First-principles data

Task: estimate the r²SCAN+rVV10 result for triclinic C24H22Cl2CoN6O2 (P-1).
Answer: volume per atom 10.1 Å³/atom

Task: estimate the r2SCAN meta-GGA result for TiSb3P (Pm) (+2% uniaxial strain along [010]) (remark: doubtful).
Answer: energy relative to the unstrained structure 2.500 meV per atom

Q: What does PET-MAD-S 1.6+D3(BJ) (machine-learned potential) give for rhombohedral cesium rubidium lutetium iodide CsRb2LuI6 (R3)?
A: The ΔE_f is -1.88 eV per atom.

Task: estimate the r2SCAN meta-GGA result for monoclinic calcium aluminum vanadium oxide Ca2AlVO6 (P21/c).
Answer: convex hull distance ΔE_hull 46 meV per atom, energy of cohesion 6.07 eV per atom and mass per unit volume 4.11 g/cm³